Calculated properties

Task: estimate the r²SCAN result for SrHgBe2F8 (space group C2/m).
Answer: Bader partial charge averaged over Sr sites 1.76 e, Bader partial charge averaged over Hg sites 1.41 e, Bader partial charge averaged over Be sites 1.78 e and Bader partial charge averaged over F sites -0.84 e

Q: What does r2SCAN with HSE06 band edges give for an O-site vacancy in tetragonal zircon BiVO4 (space group I4_1/amd) (in the growth limit that most favours this defect) (remark: further charges may be stable)?
A: The formation energy with the Fermi level at midgap is 0.49 eV.

Q: What does r²SCAN give for Ag4Zn (space group R-3m)?
A: The Ag 4d orbital occupancy per atom is 9.9, the band center ε_4d − EF of occupied Ag states is -4.90 eV, the Zn 3d orbital occupancy per atom is 10 and the band center ε_3d − EF of occupied Zn states is -7.79 eV.

Q: What does r2SCAN+rVV10 give for La4P2TeS (space group P2/m)?
A: The ε′(633 nm) is 5.3 and the ε2 at 633 nm is 1.2.

Task: estimate the r²SCAN result for yavapaiite-type BaHf(PO4)2 (remark: without LO-TO splitting).
Answer: highest phonon wavenumber at q = 0 (without LO–TO splitting) 1197 cm^-1

Q: What does r2SCAN+rVV10 give for body-centered cubic Ta (110)/rhombohedral Ga2O3 (01-12), coincidence cell 2?
A: The shortest nearest-neighbor distance across the interface is 2.05 Å and the interface dipole Δ is 1.10 eV.

Task: estimate the r2SCAN+rVV10 result for La4Bi2PS (space group Imma).
Answer: imaginary dielectric function ε2 (interband only) at 0.5 eV 8.4, imaginary dielectric function ε2 (interband only) at 0.75 eV 2.8, imaginary dielectric function ε2 (interband only) at 1 eV 4.2, imaginary dielectric function ε2 (interband only) at 1.25 eV 7.6, imaginary dielectric function ε2 (interband only) at 1.5 eV 8.3 and imaginary dielectric function ε2 (interband only) at 2 eV 6.6

Task: estimate the r2SCAN+rVV10 result for Hg4In5Te (space group R-3m).
Answer: width of the spectral range with hyperbolic behavior 0.00 eV, C* value in CIELAB colour space 1, perceptual lightness L* 89, a* (+ red, − green) 1, CIE 1976 colour parameter b* 0.0 and smallest principal plasma frequency ħω_p 5.61 eV

Q: What does r²SCAN give for Y2ZrC2 (space group P-3m1) (remark: the magnetic order is undecided)?
A: The magnetic moment is 0.08 μB/atom.

Q: What does r2SCAN + spin-orbit coupling give for conduction electrons in LiScO2 (space group I4_1/amd)?
A: The peak relaxation-time-normalized power factor at 300 K is 7.1 ×10¹⁰ W/(m K² s), the peak relaxation-time-normalized power factor at 600 K is 24 ×10¹⁰ W/(m K² s) and the peak relaxation-time-normalized power factor at 900 K is 47 ×10¹⁰ W/(m K² s).

Q: What does r2SCAN+rVV10 give for CsCl-type HoRh (110)/trigonal Ni2In3 (10-10)?
A: The W_sep is 2.44 J m-2, the shortest nearest-neighbor distance across the interface is 2.48 Å and the ΔΦ (HoRh relative to Ni2In3) is -0.555 eV.

Q: What does r2SCAN+rVV10 give for KNaOsBr6 (space group P-31c)?
A: The electron effective mass in the ab plane is 21 m0 and the effective mass of electrons along the crystallographic c axis is 17 m0.